DFT results

TlBiF4 in R-3m; r2SCAN; conduction-band effective mass 0.56 m_0
Pb2Cd4Se3Te3 in Cm, at 1.5 GPa; PBEsol+D3(BJ); conduction-band effective mass 0.33 m_0
Rb2RaBr4 in I-42d; r2SCAN+rVV10; conduction-band effective mass 0.32 m_0
Rb2TeO2F4 in I4/m; mBJ; conduction-band effective mass 2.36 m_0
Cs2Ge3Br8 in C2/m; r2SCAN+rVV10; conduction-band effective mass 0.66 m_0
CdYAsSe in R3m; HISS+SOC; conduction-band effective mass 0.19 m_0
Cu2SnCl6 in R3; r2SCAN+rVV10; conduction-band effective mass 0.57 m_0
Y3InS6 in Pnnm; r2SCAN; conduction-band effective mass 0.59 m_0